Zr₃VFe₄ [P4/mmm, no. 123] by r2SCAN (remark: metallic, and in good metals electrons carry most of the heat) → bulk over shear modulus 2.09, longitudinal sound speed 4.95 km/s, transverse sound speed 2.68 km/s, mean sound speed 2.99 km/s, Debye temperature 355 K, minimum lattice thermal conductivity 0.91 W/(m K)
NbVCSe₂ [P3m1, no. 156] by r²SCAN+rVV10 (remark: metallic, and in good metals electrons carry most of the heat) → bulk over shear modulus 1.48, longitudinal sound speed 4.55 km/s, transverse sound speed 2.71 km/s, mean sound speed 3.01 km/s, Debye temperature 354 K, minimum lattice thermal conductivity 0.87 W/(m K)
W₄Mo₄Cr [Fmmm, no. 69] by r2SCAN (remark: metallic, and in good metals electrons carry most of the heat) → bulk over shear modulus 2.09, longitudinal sound speed 5.82 km/s, transverse sound speed 3.14 km/s, mean sound speed 3.51 km/s, Debye temperature 420 K, minimum lattice thermal conductivity 1.1 W/(m K)
CsCa(NO2)3 [R3] by r2SCAN → bulk over shear modulus 2.06, longitudinal sound speed 3.96 km/s, transverse sound speed 2.15 km/s, mean sound speed 2.40 km/s, Debye temperature 287 K, minimum lattice thermal conductivity 0.74 W/(m K)
Mg₃O(CO₃)₂ [I-42m, no. 121] by r2SCAN → bulk over shear modulus 1.99, longitudinal sound speed 7.69 km/s, transverse sound speed 4.22 km/s, mean sound speed 4.70 km/s, Debye temperature 593 K, minimum lattice thermal conductivity 1.6 W/(m K)
La₂Pd₆In [P-3m1, no. 164] by r2SCAN (remark: metallic, and in good metals electrons carry most of the heat) → bulk over shear modulus 3.39, longitudinal sound speed 3.93 km/s, transverse sound speed 1.81 km/s, mean sound speed 2.04 km/s, Debye temperature 223 K, minimum lattice thermal conductivity 0.57 W/(m K)
Ba₂Gd₂Si₄O₁₃ [C2/c, no. 15] by r2SCAN → bulk over shear modulus 1.78, longitudinal sound speed 5.45 km/s, transverse sound speed 3.09 km/s, mean sound speed 3.43 km/s, Debye temperature 427 K, minimum lattice thermal conductivity 1.1 W/(m K)
Cu₂InF₆ [Pnnm, no. 58] by r2SCAN → bulk over shear modulus 2.29, longitudinal sound speed 3.55 km/s, transverse sound speed 1.86 km/s, mean sound speed 2.08 km/s, Debye temperature 259 K, minimum lattice thermal conductivity 0.71 W/(m K)
BiNi₂BP₂O₁₀ [P2₁/m, no. 11] by r²SCAN+U → bulk over shear modulus 1.86, longitudinal sound speed 6.21 km/s, transverse sound speed 3.48 km/s, mean sound speed 3.87 km/s, Debye temperature 522 K, minimum lattice thermal conductivity 1.5 W/(m K)
DyAgGe [P-62m, no. 189] by r2SCAN (remark: metallic, and in good metals electrons carry most of the heat) → bulk over shear modulus 1.62, longitudinal sound speed 4.27 km/s, transverse sound speed 2.48 km/s, mean sound speed 2.76 km/s, Debye temperature 300 K, minimum lattice thermal conductivity 0.69 W/(m K)
brannerite-type MgV2O6 [C2/m] by r2SCAN → bulk over shear modulus 1.51, longitudinal sound speed 5.51 km/s, transverse sound speed 3.27 km/s, mean sound speed 3.62 km/s, Debye temperature 481 K, minimum lattice thermal conductivity 1.3 W/(m K)
zinc orthotitanate [C2/m, no. 12] by r2SCAN → bulk over shear modulus 1.55, longitudinal sound speed 5.41 km/s, transverse sound speed 3.18 km/s, mean sound speed 3.53 km/s, Debye temperature 469 K, minimum lattice thermal conductivity 1.3 W/(m K)
Pd3Cu4Ag [I4/mmm] by r2SCAN (remark: metallic, and in good metals electrons carry most of the heat) → bulk over shear modulus 3.24, longitudinal sound speed 4.65 km/s, transverse sound speed 2.18 km/s, mean sound speed 2.45 km/s, Debye temperature 307 K, minimum lattice thermal conductivity 0.89 W/(m K)
Cs₂PdF₆ [Fm-3m, no. 225] by r2SCAN → bulk over shear modulus 2.41, longitudinal sound speed 2.48 km/s, transverse sound speed 1.28 km/s, mean sound speed 1.44 km/s, Debye temperature 157 K, minimum lattice thermal conductivity 0.38 W/(m K)
cesium magnesium hexacyanoferrate(II) [Fm-3m, no. 225] by r2SCAN → bulk over shear modulus 3.09, longitudinal sound speed 5.13 km/s, transverse sound speed 2.44 km/s, mean sound speed 2.75 km/s, Debye temperature 315 K, minimum lattice thermal conductivity 0.83 W/(m K)
CaMgGe2O6 [C2/c] by r2SCAN → bulk over shear modulus 1.88, longitudinal sound speed 6.40 km/s, transverse sound speed 3.57 km/s, mean sound speed 3.97 km/s, Debye temperature 513 K, minimum lattice thermal conductivity 1.4 W/(m K)
BaSi6ON8 [Imm2] by r2SCAN → bulk over shear modulus 1.64, longitudinal sound speed 9.30 km/s, transverse sound speed 5.39 km/s, mean sound speed 5.98 km/s, Debye temperature 780 K, minimum lattice thermal conductivity 2.1 W/(m K)
Mg₆RhBi₂ [P-62m, no. 189] by r2SCAN (remark: metallic, and in good metals electrons carry most of the heat) → bulk over shear modulus 3.48, longitudinal sound speed 3.53 km/s, transverse sound speed 1.61 km/s, mean sound speed 1.81 km/s, Debye temperature 190 K, minimum lattice thermal conductivity 0.47 W/(m K)
TiFeSn [Pnma, no. 62] by r2SCAN (remark: metallic, and in good metals electrons carry most of the heat) → bulk over shear modulus 1.76, longitudinal sound speed 4.96 km/s, transverse sound speed 2.82 km/s, mean sound speed 3.13 km/s, Debye temperature 365 K, minimum lattice thermal conductivity 0.90 W/(m K)
Ca₂MnNbO₆ [P2₁/m, no. 11] by r²SCAN+U → bulk over shear modulus 1.88, longitudinal sound speed 7.66 km/s, transverse sound speed 4.27 km/s, mean sound speed 4.75 km/s, Debye temperature 622 K, minimum lattice thermal conductivity 1.7 W/(m K)
calcium arsenide [R-3c, no. 167] by r²SCAN+rVV10 → bulk over shear modulus 2.28, longitudinal sound speed 4.72 km/s, transverse sound speed 2.48 km/s, mean sound speed 2.77 km/s, Debye temperature 264 K, minimum lattice thermal conductivity 0.55 W/(m K)
lead germanate [P3, no. 143] by r2SCAN → bulk over shear modulus 1.64, longitudinal sound speed 3.06 km/s, transverse sound speed 1.78 km/s, mean sound speed 1.97 km/s, Debye temperature 227 K, minimum lattice thermal conductivity 0.55 W/(m K); vs experimental value: longitudinal speed of sound = 3.105 km/s (trigonal, single crystal, 298 K, Hill average of single-crystal constants, adiabatic, ultrasonic pulse), transverse speed of sound = 1.795 km/s (trigonal, single crystal, 298 K, Hill average of single-crystal constants, adiabatic, ultrasonic pulse)
La₆GeAs₅ [C2/m, no. 12] by r²SCAN+rVV10 (remark: metallic, and in good metals electrons carry most of the heat) → bulk over shear modulus 1.97, longitudinal sound speed 4.39 km/s, transverse sound speed 2.42 km/s, mean sound speed 2.69 km/s, Debye temperature 259 K, minimum lattice thermal conductivity 0.54 W/(m K)
CuAlCr₄S₈ [F-43m, no. 216] by r2SCAN → bulk over shear modulus 2.05, longitudinal sound speed 6.57 km/s, transverse sound speed 3.57 km/s, mean sound speed 3.98 km/s, Debye temperature 456 K, minimum lattice thermal conductivity 1.1 W/(m K)